formula	symmetry	theory	centre of the most intense infrared absorption band [cm-1]	intensity of the strongest IR band [km/mol]	combined IR intensity of all vibrational modes [km/mol]	highest polar LO phonon frequency [cm-1]
VMo2Se2S4	P3m1	r2SCAN+U+rVV10 and HSE06	369	50.5	121	465
MnB2S4O16	P21/c	r2SCAN+U and HSE06	873	3721	17948	1412
palladium dioxide	Pnnm	r2SCAN	647	367	1087	694
BaZn(SeO4)2	R-3	r2SCAN	853	1945	5037	911
ZnInGaTeSe3	P1	r2SCAN+rVV10 and r2SCAN	203	280	1249	256
Ba3MgTiWO9	P63mc	r2SCAN	666	2972	13375	826
BaAg2SnTeS3	P1	r2SCAN+rVV10 and r2SCAN	347	314	1895	364
stannite copper zinc tin sulfide	-	r2SCAN	234	591	1748	356
LaAgTeS	R-3m	r2SCAN+rVV10 and r2SCAN	234	757	1386	282
AgNb(PO4)2	C2/m	r2SCAN	897	4405	16025	1272
AlSiP3	Pnma	r2SCAN	483	464	2765	508
SrLa2Te4	Cmcm	r2SCAN+rVV10 and r2SCAN	119	599	1664	173
orthorhombic calcium metaplumbate	-	r2SCAN	371	543	3921	623
ZnNiCoF6	P-31c	r2SCAN+U and HSE06	380	870	1997	518
Cu2Ga2SeS3	C2	r2SCAN	350	370	1786	377
Ba2HfZrN4	P4mm	r2SCAN	398	7116	12427	746